With r2SCAN, we obtain for Mn3Rh4Sb (space group I4/mmm) a net magnetic moment μ of 1.76 Bohr magnetons per atom.
Calculations on PtGeSe (space group P213) with r2SCAN+rVV10 yield a net magnetic moment μ of 0.00 Bohr magnetons per atom.
With r2SCAN, we obtain for K2Nb2MoO9 (space group P-1) a net magnetic moment μ of 0.00 Bohr magnetons per atom.
Calculations on ArCuF (space group P4/nmm) with r2SCAN+D4 yield a net magnetic moment μ of 0.00 Bohr magnetons per atom.
With r2SCAN+D4, we obtain for Pt2AlIBr6 (space group P-1) a net magnetic moment μ of 0.00 Bohr magnetons per atom.
With PBE, we obtain for MnFeGe3 (space group P3m1) a net magnetic moment μ of 0.00 Bohr magnetons per atom.
With r2SCAN, we obtain for ThAsBr (space group Pnma) a net magnetic moment μ of 0.00 Bohr magnetons per atom.
With r2SCAN+U, we obtain for double perovskite Ca2CoTeO6 a net magnetic moment μ of 0.00 Bohr magnetons per atom.